| Formula | Symmetry | Method | Energy width ΔE of the hyperbolic window [eV] | Mean ε2 over 800–2500 nm (interband only, no Drude term) |
|---|---|---|---|---|
| CaPtZn3 | Cmcm, No. 63 | r²SCAN | 0.00 | 53 |
| PdAuIn2 | P-3m1, No. 164 | r²SCAN | 0.00 | 28 |